First-principles data

In2SeMoO8 [#65] | HISS | cell volume V (24 atoms): 269.0 Å³
GdPd [#63] | DFT-PBEsol | cell volume V: 176.3 Å³ | number of formula units Z: 4
Ti3Ru2Zn [#123] | DFT-HSE06 | cell volume V: 87.46 Å³ | number of atoms in the cell: 6
Ca8FeGe [P4/nmm] | DFT-r2SCAN | cell volume V (Z = 2): 729.2 Å³
GeO2 [C2/c] | DFT-r2SCAN | cell volume V: 368.4 Å³ | number of atoms in the cell: 24 | volume per atom: 15.35 Å³
Al3GaP2As2 [Amm2] | r2SCAN-L | cell volume V: 344.3 Å³ | number of formula units Z: 2
PuIn3 [Pm-3m] | DFT-r2SCAN (remark: not the ground state) | cell volume V (Z = 1): 101.1 Å³
CuAgZnSiSe4 [I-4] | DFT-HSE06 | cell volume V: 367.1 Å³ | number of atoms in the cell: 16